First-principles data

compound  space group  case  functional  remark  WF [eV]
In2Sc (010) surface  Cmmm, No. 65  -  r2SCAN  -  3.9
Sn3CuO4  Amm2  sheet, 2 layers  HSE12s  doubtful  4.8
Zr2Mo2C3  C2/m  (31-1) surface  r2SCAN  -  3.7
Sc3Zr (0001) surface  P63/mmc, No. 194  5.1 Å thick  r2SCAN+D3(BJ)-ATM  -  3.8